First-principles data

We ran r2SCAN with spin–orbit coupling on ClZr [#166] (remark: The undoped crystal's own electrons and holes change the coefficient by 10 μV/K or more up to 10²⁰ per cm³ at 300 K, up to 10²⁰ at 600 K and up to 10²¹ at 900 K, and the second set's often at heavier doping and lower temperature too. Those values, of which some even have their sign reversed, hang on the overlap, and on giving electrons and holes the same relaxation time. r2SCAN can close a real gap. HSE06 gives these bands no gap) and found that its undoped Seebeck coefficient at 300 K is -38 μV K⁻¹, its undoped Seebeck coefficient at 600 K is -44 μV K⁻¹ and its undoped Seebeck coefficient at 900 K is -47 μV K⁻¹.

We ran HSE06 with spin–orbit coupling on Ag2BiO3 [Pnn2] and found that its undoped a-axis Seebeck coefficient at 900 K is 315 μV K⁻¹, its thermopower S (undoped, b direction, 900 K) is 493 μV K⁻¹ and its thermopower S (undoped, c direction, 900 K) is 433 μV K⁻¹.

We ran HSE06 with spin–orbit coupling on AlBaHSi [#156] and found that its undoped Seebeck coefficient at 600 K is -383 μV K⁻¹ and its undoped Seebeck coefficient at 900 K is -288 μV K⁻¹.

When CuP$_{10}$ [#2] is calculated with HSE06 with spin–orbit coupling, the Seebeck coefficient S of the undoped material in its most conductive direction at 900 K is -193 μV K⁻¹, the thermopower S at 900 K (undoped, direction of second-highest electrical conductivity) is -210 μV K⁻¹ and the intrinsic Seebeck coefficient along the least conductive principal axis at 900 K is -911 μV K⁻¹.

When ordered Cd$_{0.2}$Zn$_{0.8}$Se [#160] is calculated with r2SCAN with spin–orbit coupling, the undoped Seebeck coefficient at 900 K is -596 μV K⁻¹.

We ran r2SCAN with spin–orbit coupling on TiGeO4 [Cmmm] and found that its undoped a-axis Seebeck coefficient at 900 K is -295 μV K⁻¹ and its thermopower S (undoped, c direction, 900 K) is -694 μV K⁻¹.

When D022 Al$_{3}$Ta is calculated with r2SCAN with spin–orbit coupling (remark: The undoped crystal's own electrons and holes change the coefficient by 10 μV/K or more up to 10²¹ per cm³ at 300 K, up to 10²¹ at 600 K and up to 10²¹ at 900 K, and the second set's often at heavier doping and lower temperature too. Those values, of which some even have their sign reversed, hang on the overlap, and on giving electrons and holes the same relaxation time. HSE06 gives these bands no gap), the undoped a-axis Seebeck coefficient at 300 K is -1 μV K⁻¹, the undoped a-axis Seebeck coefficient at 600 K is 9 μV K⁻¹, the undoped a-axis Seebeck coefficient at 900 K is 8 μV K⁻¹, the thermopower S (undoped, c direction, 300 K) is -42 μV K⁻¹, the thermopower S (undoped, c direction, 600 K) is -37 μV K⁻¹ and the thermopower S (undoped, c direction, 900 K) is -34 μV K⁻¹.

We ran r2SCAN with spin–orbit coupling on β-GeSe2 [P21/c] and found that its undoped Seebeck coefficient at 900 K is -463 μV K⁻¹.